Within r²SCAN, Zn2ZrO4 in Pmn2_1 is found to have a unit-cell volume (70 atoms) of 857.5 Å³. Within HSE06, BaPAs in P2_1/m is found to have a unit-cell volume of 164.9 Å³, a number of atoms in the cell of 6 and a volume per atom of 27.48 Å³. Ca3La3Rh3PdPt2 in C2 was studied in HSE06, where its unit-cell volume equals 562.3 Å³ and its number of atoms in the cell equals 24. Within GGA-PBEsol, AlIn2GaO6 in R3 is found to have a unit-cell volume (hexagonal axes) of 325.8 Å³ and a number of formula units Z of 3. Within r²SCAN, PbLaOF3 in R3m is found to have a unit-cell volume (hexagonal axes, 18 atoms) of 299.2 Å³. LiBeN in P2_1/c was studied in r2SCAN+rVV10, where its unit-cell volume (Z = 4) equals 100.2 Å³. β′-AgZn in Pm-3m was studied in r²SCAN, where its unit-cell volume (2 atoms) equals 31.02 Å³. Within r2SCAN+U, Mg2CrNb2O8 in P2_1/c is found to have a unit-cell volume of 290.9 Å³ and a number of formula units Z of 2. MgPbO2 in P4mm was studied in rev-vdW-DF2, where its unit-cell volume equals 70.13 Å³, its number of formula units Z equals 1 and its volume per atom equals 17.53 Å³. FeRhPt2 in P4/mmm was studied in r²SCAN, where its unit-cell volume (4 atoms) equals 57.16 Å³ and its volume per atom equals 14.29 Å³. Within r2SCAN+rVV10, La3Ni4Ga7 in C2/m is found to have a unit-cell volume of 499.5 Å³ and a number of formula units Z of 2. Within GGA-PBEsol, Zr3P4 in I-43d is found to have a unit-cell volume (28 atoms) of 473.6 Å³. TiNb2CN2 in P3m1 was studied in GGA-PBEsol, where its unit-cell volume equals 61.89 Å³, its number of atoms in the cell equals 6 and its volume per atom equals 10.32 Å³. CuInSn in R-3m was studied in GGA-PBEsol, where its unit-cell volume (hexagonal axes, Z = 6) equals 378.2 Å³. ScFeO3 in Pnma was studied in GGA-PBEsol (remark: doubtful), where its unit-cell volume equals 182.6 Å³, its number of formula units Z equals 4 and its volume per atom equals 9.129 Å³. Within r²SCAN, Li2B3O4N in Cmc2_1 is found to have a unit-cell volume of 276.0 Å³, a number of formula units Z of 4 and a volume per atom of 6.900 Å³. SrMnAsF in P4/nmm was studied in r²SCAN, where its unit-cell volume (8 atoms) equals 155.1 Å³. Within r²SCAN, Ag4Au5 in I4/mmm is found to have a unit-cell volume (Z = 2) of 313.2 Å³. Ti3Ni2Pd3 in Immm was studied in r²SCAN, where its unit-cell volume equals 225.1 Å³, its number of atoms in the cell equals 16 and its volume per atom equals 14.07 Å³. SrCaS2 in Pmmn was studied in r²SCAN, where its unit-cell volume equals 202.8 Å³, its number of formula units Z equals 2 and its volume per atom equals 25.35 Å³. RbBeAs in C2/m was studied in r2SCAN+rVV10, where its unit-cell volume (12 atoms) equals 329.5 Å³.